Calculated properties

| compound | symmetry | theory | E_f [eV per atom] |
|---|---|---|---|
| Sr16SnGe15O48 | Fm-3m | r2SCANh | -2.4 |